DFT results

Crystal; Method; Interface separation energy [J/m2]; Shortest interatomic distance across the interface [angstrom]; Interface dipole potential step ΔV [eV]
F-43m GaSb (100) on top of I-42d CuInTe2 (001), coincidence cell 2; r2SCAN+rVV10; 1.93; 2.52; -0.588